{"formula": "cubic Co2MnSi(111) covered by cubic RhSi(111)", "xc": "r²SCAN+rVV10", "work of separation [J/m²]": 5.23, "shortest distance across [Å]": 2.36, "contact potential [eV]": 0.683}
{"formula": "hexagonal Ta2AlC(0001) covered by cubic VH2(111)", "xc": "r²SCAN+rVV10", "work of separation [J/m²]": 5.08, "shortest distance across [Å]": 1.89, "contact potential [eV]": -0.75}
{"formula": "orthorhombic LaFeO3(100) covered by cubic GaAs(110)", "xc": "r²SCAN+rVV10", "work of separation [J/m²]": 1.35, "shortest distance across [Å]": 1.95, "interface dipole [eV]": 1.24}
{"formula": "cubic CoSi2(111) covered by hexagonal Ti(0001)", "xc": "r²SCAN+rVV10", "work of separation [J/m²]": 4.52, "shortest distance across [Å]": 2.45, "contact potential [eV]": -0.38}
{"formula": "Pm-3m NiAl(111) on C2/c Ta6S(001)", "xc": "r²SCAN+rVV10", "work of separation [J/m²]": 4.68, "shortest distance across [Å]": 2.41, "contact potential [eV]": 0.75}
{"formula": "interface between Ag(111) and Mo2B(101)", "xc": "r²SCAN+rVV10", "work of separation [J/m²]": 2.76, "work of adhesion (at most twice the metal's surface energy) [J/m²]": 2.48, "contact angle [degrees]": 0, "spacing [Å]": 2.21}
{"formula": "cubic CdS(110) covered by cubic NdSb(100)", "xc": "r²SCAN+rVV10", "remark": "this method failed a lab check: work of separation", "work of separation [J/m²]": 0.61}
{"formula": "cubic HfO2(110) covered by hexagonal Ti(0001)", "xc": "r²SCAN+rVV10", "remark": "this method failed a lab check: work of separation", "work of separation [J/m²]": 2.67}
{"formula": "interface between Al3Sc(111) and TaB(101)", "xc": "r²SCAN+rVV10", "work of separation [J/m²]": 3.46, "work of adhesion (at most twice the metal's surface energy) [J/m²]": 3.00, "contact angle [degrees]": 0, "spacing [Å]": 1.77}
{"formula": "tetragonal HgCdTe2(100) [zincblende (110)] covered by cubic NaI(110), lattice match 4", "xc": "r²SCAN+rVV10", "work of separation [J/m²]": 0.496, "shortest distance across [Å]": 2.99, "interface dipole [eV]": -0.606}
{"formula": "cubic AlAs(110) covered by hexagonal MnTe(11-20), lattice match 3", "xc": "r²SCAN+rVV10", "work of separation [J/m²]": 0.535, "shortest distance across [Å]": 2.62, "interface dipole [eV]": -0.0843}
{"formula": "I41/amd TiO2(112) on P-4m2 Ga2AsP(100) [zincblende (110)], fit 3", "xc": "r²SCAN+rVV10", "work of separation [J/m²]": 0.450, "shortest distance across [Å]": 1.86, "interface dipole [eV]": 0.0461}
{"formula": "interface between CuAu(101) and Nb2O5(110)", "xc": "r²SCAN+rVV10", "remark": "this method failed a lab check: a work of adhesion's change between two substrates", "work of separation [J/m²]": 0.80, "work of adhesion (at most twice the metal's surface energy) [J/m²]": 0.80, "contact angle [degrees]": 115}
{"formula": "Pnma GdScO3(001) on Fd-3m Mg2GeO4(110)", "xc": "r²SCAN+rVV10", "work of separation [J/m²]": 2.99, "shortest distance across [Å]": 1.81, "interface dipole [eV]": -1.32}
{"formula": "orthorhombic ZrPtGe(101) covered by orthorhombic ScSi(001)", "xc": "r²SCAN+rVV10", "work of separation [J/m²]": 3.71, "shortest distance across [Å]": 2.46, "contact potential [eV]": -0.17}
{"formula": "cubic SrN2O6(110) covered by trigonal Ag2F(01-11)", "xc": "r²SCAN+rVV10", "remark": "this method failed a lab check: work of separation", "work of separation [J/m²]": 0.442}
{"formula": "cubic TaN(100) covered by monoclinic Nb6C5(021)", "xc": "r²SCAN+rVV10", "work of separation [J/m²]": 2.70, "shortest distance across [Å]": 2.12, "contact potential [eV]": 0.263}
{"formula": "hexagonal ZnS(0001)A [4H polytype] covered by GaSe(0001) [P-6m2]", "xc": "r²SCAN+rVV10", "work of separation [J/m²]": 0.187, "shortest distance across [Å]": 3.38, "interface dipole [eV]": -0.00563}
{"formula": "monoclinic NbSe3(10-1) covered by orthorhombic CuTe(001)", "xc": "r²SCAN+rVV10", "work of separation [J/m²]": 0.288, "shortest distance across [Å]": 3.40, "contact potential [eV]": -0.0886}
{"formula": "interface between Nb(110) and C-terminated Ti3AlC(001)", "xc": "r²SCAN+rVV10", "work of separation [J/m²]": 3.99, "work of adhesion (at most twice the metal's surface energy) [J/m²]": 3.99, "contact angle [degrees]": 53, "spacing [Å]": 1.81}
{"formula": "cubic PbTe(100) covered by cubic BaSe(100)", "xc": "r²SCAN+rVV10", "work of separation [J/m²]": 0.702, "shortest distance across [Å]": 3.23, "interface dipole [eV]": -1.31}
{"formula": "tetragonal Cu2HgGeS4(110) covered by cubic TaRuSb(110)", "xc": "r²SCAN+rVV10", "work of separation [J/m²]": 2.15, "shortest distance across [Å]": 2.37, "interface dipole [eV]": -1.28}
{"formula": "Pmn21 Cu2CdSiS4(010) on P4/nmm PrSF(001)", "xc": "r²SCAN+rVV10", "work of separation [J/m²]": 0.42, "shortest distance across [Å]": 2.23, "interface dipole [eV]": 0.09}
{"formula": "cubic RuS2(100) covered by cubic BN(100)", "xc": "r²SCAN+rVV10", "work of separation [J/m²]": 1.23}
{"formula": "Im-3m Ta(110) on R3c LiNbO3(11-20)", "xc": "r²SCAN+rVV10", "remark": "this method failed a lab check: work of separation", "work of separation [J/m²]": 2.77}
{"formula": "orthorhombic GeSe(100) covered by hexagonal ScB2(10-11)", "xc": "r²SCAN+rVV10", "remark": "this method failed a lab check: work of separation", "work of separation [J/m²]": 1.55}
{"formula": "tetragonal Ag2BaGeS4(001) covered by cubic CdTe(110)", "xc": "r²SCAN+rVV10", "work of separation [J/m²]": 0.40, "shortest distance across [Å]": 2.65, "interface dipole [eV]": 0.10}
{"formula": "tetragonal BaTe2(112) covered by orthorhombic RuSb2(101)", "xc": "r²SCAN+rVV10", "work of separation [J/m²]": 1.06, "shortest distance across [Å]": 2.65, "interface dipole [eV]": 0.95}
{"formula": "Fm-3m Co2FeAl(110) on Fm-3m Au(110)", "xc": "r²SCAN+rVV10", "work of separation [J/m²]": 3.17, "shortest distance across [Å]": 2.56, "contact potential [eV]": -0.244}
{"formula": "TiSi2(021) [Cmcm] covered by orthorhombic ZrSi2(001)", "xc": "r²SCAN+rVV10", "work of separation [J/m²]": 2.69, "shortest distance across [Å]": 2.37, "contact potential [eV]": -0.412}
{"formula": "tetragonal Ca4P2O(101) covered by cubic Mg2Si(111)", "xc": "r²SCAN+rVV10", "work of separation [J/m²]": 1.09, "shortest distance across [Å]": 2.55, "interface dipole [eV]": 0.944}
{"formula": "tetragonal BaSrTi2O6(100) [perovskite (110)] covered by monoclinic La2Si2O7(011)", "xc": "r²SCAN+rVV10", "work of separation [J/m²]": 0.950, "shortest distance across [Å]": 2.29, "interface dipole [eV]": -1.45}